First-principles data

[r²SCAN+rVV10] C9H16O3 in P2_1: number of electrons in occupied 2p states per C atom = 2.9, centre of gravity of the occupied C 2p states with respect to the top of the valence band = -4.16 eV, number of electrons in occupied 1s states per H atom = 0.7, centre of gravity of the occupied H 1s states with respect to the top of the valence band = -4.60 eV, number of electrons in occupied 2p states per O atom = 4.6, centre of gravity of the occupied O 2p states with respect to the top of the valence band = -3.37 eV
[r²SCAN] Au2AgCa3 in Cmmm: stiffness matrix element C11 = 76.8 GPa, stiffness matrix element C12 = 34.7 GPa, stiffness matrix element C13 = 38.1 GPa, stiffness matrix element C22 = 76.2 GPa, stiffness matrix element C23 = 37.6 GPa, stiffness matrix element C33 = 75.3 GPa
[HSE] hexagonal BN, defect pair of beryllium at the boron position and a boron vacancy (remark: Be_B–v_B can rearrange into a lower defect): spin magnetic moment in the -1 charge state = 1 μ_B, spin magnetic moment in the -2 charge state = 0 μ_B
[HSE] β-Ga2O3 in C2/m, B on Ga's site, site 4i at 0.09 0 0.29: spectral width of the emission at T = 300 K (e⁻ capture, initial q = +1) = 0.84 eV
[r²SCAN+rVV10] HgPrCsSe3 (010) in Cmcm (remark: 4f levels left out): surface ionization energy = 3.32 eV
[r²SCAN] Ca2Ga2O5 in Ima2: calcium phonon band centre = 223 cm^-1, gallium phonon band centre = 242 cm^-1, oxygen phonon band centre = 420 cm^-1
[r²SCAN+rVV10] C9H6DyN3O7 in P-1: stiffness matrix element C11 = 48.9 GPa, stiffness matrix element C12 = 31.9 GPa, stiffness matrix element C13 = 21.4 GPa, stiffness matrix element C22 = 72.4 GPa, stiffness matrix element C23 = 25.1 GPa, stiffness matrix element C33 = 75.1 GPa
[optB86b-vdW] C2H6N10O2 in P-1, -1% biaxial strain in the (001) plane: computed band gap = 3.42 eV
[r²SCAN+rVV10] YZn(110) [Pm-3m]/HfO2(110) [Fm-3m]: minimum atom–atom distance between film and substrate = 2.27 Å, dipole potential step across the interface = 1.26 eV
[r²SCAN+rVV10 shifted to the HSE06 gap] GdO4I in Pca2_1: direct absorption onset at α = 1 μm⁻¹ = 4.41 eV, computed onset energy in excess of the band gap Eg = 0.47 eV, direct absorption onset at α = 10 μm⁻¹ = 4.97 eV, α_direct at λ = 589 nm = 0.00 per μm, ideal PCE at 0.5 μm absorber thickness (direct transitions only) = 0.0 %
[r²SCAN] Zn7Sn(SH)8Cl8 in P1, (10-1) surface (remark: perhaps lowered by a distortion): surface formation energy = 0.24 J m-2
[r²SCAN + spin-orbit coupling] AuCuTeSe3 in P2_1/m, electrons (remark: The undoped crystal's own electrons and holes change the coefficient by 10 μV/K or more up to 10¹⁹ per cm³ at 300 K, up to 10²⁰ at 600 K and up to 10²⁰ at 900 K, and the second set's often at heavier doping and lower temperature too. Those values hang on the gap, and on giving electrons and holes the same relaxation time. r2SCAN usually makes a gap too narrow. HSE06 gives these bands a gap of 0.37 eV): thermopower S with 1e+18 carriers/cm³ at 600 K = -17 μV/K, thermopower S with 1e+19 carriers/cm³ at 600 K = -51 μV/K, thermopower S with 1e+20 carriers/cm³ at 600 K = -125 μV/K
[r²SCAN] face-centered cubic Ru: length of lattice vector a = 3.785 Å, mass density = 12.38 g/cm3, average nearest-neighbor distance = 2.677 Å, shortest interatomic distance = 2.677 Å; vs measured: Ru (hcp, P63/mmc): density = 12.1 g/cm³
[PET-OMat-S (machine-learned potential)] V2HfN in P4/nmm: lowest zone-center optical phonon frequency (negative if imaginary) = 94.90 cm^-1
[r²SCAN] DyCuS2 in Pnma: electron effective mass along b = 0.33 mₑ, electron effective mass along [001] = 2.9 mₑ, electron effective mass along [100] = 3.7 mₑ
[r²SCAN+rVV10] HgCu2GeTe2Se2 in Fmm2: D(EF) = 0.033 per eV per atom
[r²SCAN+rVV10] Rb6O5AsCl in F-43m: computed minimum direct band gap = 1.98 eV
[vdW-DF-cx] In2Ni2LaMg in P-3m1 (remark: doubtful: it includes the strain energy of another functional's geometry): ΔHf = -0.23 eV per atom
[r²SCAN+rVV10] ThH2P2O6 in P-3m1: E_above_hull = 14 meV per atom, cohesive energy (E_coh) = 5.64 eV per atom, mass density = 4.22 g/cm3, spin-orbit-corrected formation energy per atom = -2.436 eV per atom
[HSE] Pb2K2O3 in I2_13: computed width of the largest electronic gap close to EF = 2.358 eV, computed occupied-unoccupied gap = 2.358 eV
[r²SCAN+rVV10] Ba3CaFe2O9 in P-3m1, Ni substituting for Fe, 1 in 6: computed width of the largest electronic gap close to EF = 0.958 eV, computed occupied-unoccupied gap = 0.000 eV
[r²SCAN] BaLaCu2O5 in P4/mmm: average Bader charge of Ba = 1.59 e, average Bader charge of La = 2.12 e, average Bader charge of Cu = 1.20 e, average Bader charge of O = -1.22 e
[GGA-PBEsol] NiSrF6 (11-20) in R-3m, 3.6 Å film: surface ionization energy = 8.37 eV
[HSE06 + spin-orbit coupling] kalsilite (AlKSiO4) in P6_3, electrons: maximum power factor per unit relaxation time (PF/τ) at 300 K = 2.9 ×10¹⁰ W/(m K² s), maximum power factor per unit relaxation time (PF/τ) at 600 K = 8.2 ×10¹⁰ W/(m K² s), maximum power factor per unit relaxation time (PF/τ) at 900 K = 15 ×10¹⁰ W/(m K² s)